Simulation summary

Crystal, Symmetry, Theory, Cell volume V (Z = 4) [Å³], Volume per atom [Å³]
LaNi, C2/m, HSE06, 211.3, 26.41